Simulation summary

KO3Br (R3m) / WC / hole mass (harmonic mean over directions) 1.584 m_e
Bi2LuO4I (P4/mmm), temperature: 300 / Boltzmann equation in PET-MAD, on a structure that the potential relaxed and DFT didn't / mean lattice thermal conductivity at 300 K by the Boltzmann equation in a learned potential 4.30 W/(m K) / lattice thermal conductivity in its best direction at 300 K by the Boltzmann equation in a learned potential 6.17 W/(m K) / lattice thermal conductivity in its worst direction at 300 K by the Boltzmann equation in a learned potential 0.55 W/(m K) / ratio of the best direction's lattice thermal conductivity to the worst's at 300 K by the Boltzmann equation in a learned potential 11.12 / mean lattice thermal conductivity with one isotope of each element at 300 K by the Boltzmann equation in a learned potential 4.30 W/(m K) / mean width of the phonons, as a share of their frequency, at 300 K by the Boltzmann equation in a learned potential 3.7 %
La2SnSbTe2 (P-4m2) / r2SCAN+rVV10 / density 6.88 g/cm³ / energy above competing phases 34 meV/atom / cohesive energy 4.68 eV/atom / states at Fermi level 0.48 per eV per atom
In2GaN3 (P-3m1) / DFT-PBEsol / lattice constant a 3.184 Å / lattice constant c 7.828 Å / density 8.246 g/cm³ / mean distance to the nearest neighbour 2.232 Å / shortest distance from Ga to its first shell of neighbours 2.175 Å / longest distance from Ga to its first shell of neighbours 2.175 Å
Cr2FeGe2O8 (P2_1/c) / PBE+U / largest spin moment on one atom 3.740 μB
Be2PdIr (Fm-3m) / DFT-r2SCAN / density 12.09 g/cm³ / energy above competing phases 40 meV/atom / cohesive energy 5.31 eV/atom / states at Fermi level 0.20 per eV per atom
Cs2TiS3 (Cmcm) / r2SCANh / volume 31.4 Å³ per atom
AgNaCl2 (R-3m) / DFT-r2SCAN / formation energy -1.36 eV per atom
Ni2CrH2 (C2/m), double counting: fixed, kelvin: 600 / PBEsol+DMFT at 600 K with a fixed double counting / magnetic ions' share of the states at the poorer edge of the gap by DMFT, taken as 0 if there is no gap or a wide band sets it 0.0 %
BiBO3 (bismuth orthoborate) (P2_1/c) / HSE06, of the electrons alone, at long wavelengths / birefringence 0.091 / refractive index 1.986
defect chalcopyrite zinc gallium selenide (I-4), gap: HSE06, wavelength: 2000, thickness: 500 / r2SCAN+rVV10 with independent particles and HSE06's gap / electronic permittivity by independent particles 6.73
AlB2-type tantalum diboride, at 4 GPa / DFT-r2SCAN / calculated band gap 0.00 eV; vs observed: TaB2 (P6/mmm) at ambient pressure: band gap 0 eV (metallic, no gap)